monoclinic C₁₄H₂₀Br₃IN₂ (C2/c, monoclinic) was studied in r2SCAN+rVV10 shifted to the HSE06 gap, where its direct absorption edge (α = 1 μm⁻¹) equals 3.82 eV, its computed absorption onset relative to the band gap equals 0.29 eV, its direct absorption edge (α = 10 μm⁻¹) equals 4.43 eV, its direct absorption coefficient at 589 nm equals 0.00 per μm and its ideal PCE at 0.5 μm absorber thickness (direct transitions only) equals 0.4 %.

Within r2SCAN+rVV10 shifted to the HSE06 gap, PbS2O3 (Pbca) is found to have a direct absorption edge (α = 1 μm⁻¹) of 4.81 eV, a computed absorption onset relative to the band gap of 0.04 eV, a direct absorption edge (α = 10 μm⁻¹) of 4.97 eV, a direct absorption coefficient at 589 nm of 0.00 per μm and an ideal PCE at 0.5 μm absorber thickness (direct transitions only) of 0.0 %.